Calculated properties

Compound & Space group & Theory & Minimum optical vibrational frequency [cm⁻¹] & Highest Γ-point phonon frequency including LO–TO splitting [cm⁻¹] \\
\hline
BiScTe$_3$ & R3m, no. 160 & r2SCAN+rVV10 & 41 & 243 \\